Compound & Functional & Isochoric heat capacity (50 K) [J/(mol K)] & Isochoric heat capacity (100 K) [J/(mol K)] & Isochoric heat capacity (200 K) [J/(mol K)] & Isochoric heat capacity (298 K) [J/(mol K)] & Isochoric heat capacity (600 K) [J/(mol K)] & Isochoric heat capacity (1000 K) [J/(mol K)] \\
\hline
antiperovskite Sc$_3$InN & r2SCAN & 19.0 & 57.0 & 94.5 & 109.0 & 120.5 & 123.0 \\